Calculated properties

With r2SCAN meta-GGA, we obtain for orthorhombic LuAlB4 (No. 65) an interband ε2 at 0.5 eV of 67, an interband ε2 at 0.75 eV of 38, an interband ε2 at 1 eV of 21, an interband ε2 at 1.25 eV of 15, an interband ε2 at 1.5 eV of 14 and an interband ε2 at 2 eV of 11.